Computed values

crystal  symmetry  method  result
Al₄CaNi₂Sc  #38  r2SCAN meta-GGA  V_zz(Ca) -2.46 ×10²¹ V/m²; Ca-site field-gradient asymmetry parameter 0.86; Ca quadrupolar coupling constant C_Q (absolute value) 2.43 MHz; highest zero-field quadrupole resonance frequency of the Ca nuclei 0.479 MHz; V_zz(Sc) -3.85 ×10²¹ V/m²; Sc-site field-gradient asymmetry parameter 0.72
As₂OSrTi₂  #123  r2SCAN meta-GGA  V_zz(O) -0.33 ×10²¹ V/m²; O-site field-gradient asymmetry parameter 0.22; O quadrupolar coupling constant C_Q (absolute value) 0.202 MHz; highest zero-field quadrupole resonance frequency of the O nuclei 0.060 MHz
Sn₂V  #70  r2SCAN meta-GGA  V_zz(V) -3.56 ×10²¹ V/m²; V-site field-gradient asymmetry parameter 0.10; V quadrupolar coupling constant C_Q (absolute value) 4.47 MHz; highest zero-field quadrupole resonance frequency of the V nuclei 0.957 MHz
Pd₄TaZr  #65  r2SCAN meta-GGA  V_zz(Zr) 2.20 ×10²¹ V/m²; Zr-site field-gradient asymmetry parameter 0.37; Zr quadrupolar coupling constant C_Q (absolute value) 9.35 MHz; highest zero-field quadrupole resonance frequency of the Zr nuclei 2.73 MHz; V_zz(Ta) 2.07 ×10²¹ V/m²; Ta-site field-gradient asymmetry parameter 0.80
ordered Hg₀.₅Cd₀.₅Se  #156  r²SCAN+rVV10  V_zz(Cd) 0.84 ×10²¹ V/m²; Cd-site field-gradient asymmetry parameter 0.00
CsLiUP2S8  R-3c  r²SCAN+rVV10  V_zz(Li) -0.081 ×10²¹ V/m²; Li-site field-gradient asymmetry parameter 0.12; Li quadrupolar coupling constant C_Q (absolute value) 0.078 MHz; highest zero-field quadrupole resonance frequency of the Li nuclei 0.039 MHz; V_zz(P) 1.22 ×10²¹ V/m²; P-site field-gradient asymmetry parameter 0.28